Calculated properties

formula & theory & remark & result \\
\hline
a-HfO$_2$ with a crystalline IrTa metal gate, with 4.5 interfacial O atoms per nm² & DFT-r2SCAN & a learned potential made the glass; this method failed its lab check & effective work function 4.525 eV \\
a-HfO$_2$ with a crystalline Mo$_3$VN$_4$ metal gate & DFT-r2SCAN & a learned potential made the glass; this method failed its lab check & effective work function 4.101 eV \\
a-ZrO$_2$ with a crystalline W$_3$NbC$_4$ metal gate, with 4.5 interfacial O atoms per nm² & DFT-r2SCAN & a learned potential made the glass; this method failed its lab check & effective work function 4.069 eV \\
a-ZrO$_2$ with a Sn$_3$Mo metal gate & DFT-r2SCAN & a learned potential made the glass; this method failed a lab check: effective work function on HfO₂ & effective work function 4.303 eV \\
a-SiO$_2$ with an Ir$_3$Zr metal gate & DFT-r2SCAN & a learned potential made the glass & effective work function 4.328 eV; work function of the metal surface exposed by separating the interface 3.850 eV; unrelaxed work of separation 1.401 J/m^2 \\
a-Al$_2$O$_3$ with a largely disordered NbRh metal gate, with 4.5 interfacial O atoms per nm² & DFT-r2SCAN & a learned potential made the glass; this method failed its lab check & effective work function 4.370 eV \\
a-HfO$_2$ with a largely disordered BaNb metal gate, with 2 interfacial O atoms per nm² & DFT-r2SCAN & a learned potential made the glass; this method failed its lab check & effective work function 3.249 eV \\